DFT results

We ran DFT (r2SCAN) on TiRhSi (space group P-62m, no. 189) and found that its maximum ρλ over the transport axes is 28.0 ×10⁻¹⁶ Ω m². We ran DFT (r2SCAN) on Y4SnGeN (space group Cmcm, no. 63) and found that its maximum ρλ over the transport axes is 33.9 ×10⁻¹⁶ Ω m² and its current spin polarization is 8 %. We ran r²SCAN+rVV10 on La2AgSnSe5 (space group Cmc21, no. 36) and found that its maximum ρλ over the transport axes is 53.4 ×10⁻¹⁶ Ω m². When LaCoSn2Bi (space group P4/mmm, no. 123) is calculated with r²SCAN+rVV10, the maximum ρλ over the transport axes is 17.5 ×10⁻¹⁶ Ω m².